At the r2SCAN level, tetragonal LaFeGe3 (I4mm, #107) shows a mean linear thermal expansion at 300 K of 13.9 ppm/K, a mean linear thermal expansion from 300 to 1000 K of 14.4 ppm/K, a fully quasi harmonic thermal expansion at 300 K of 14.9 ppm/K, an electrons part of thermal expansion of 0.1 ppm/K, a mean Gruneisen parameter at 300 K of 1.64 and a thermal pressure at 300 K of 3.4 MPa/K.

According to r2SCAN+rVV10, cristobalite-like germanium diselenide (I-42d, #122) has a mean linear thermal expansion at 300 K of 11.6 ppm/K, a mean linear thermal expansion from 300 to 1000 K of 11.9 ppm/K, a fully quasi harmonic thermal expansion at 300 K of 12.3 ppm/K, a mean Gruneisen parameter at 300 K of 0.49, a thermal pressure at 300 K of 0.70 MPa/K and a zero point swelling of 0.29 % of volume. When GeSe2 (amorphous) is measured, the linear thermal expansion coefficient is 16 10⁻⁶/K (300 to 500 K, glass, below Tg).

According to r2SCAN+rVV10, wurtzite cadmium sulfide has a mean linear thermal expansion at 300 K of 2.9 ppm/K, a mean linear thermal expansion from 300 to 1000 K of 3.5 ppm/K, a fully quasi harmonic thermal expansion at 300 K of 3.0 ppm/K, a mean Gruneisen parameter at 300 K of 0.35, a thermal pressure at 300 K of 0.54 MPa/K and a zero point swelling of 0.41 % of volume. When it is measured, the linear thermal expansion coefficient is 4.2 10⁻⁶/K (300 to 343 K) and the Grüneisen parameter is -0.8 (wurtzite, low-temperature limit, from thermal expansion).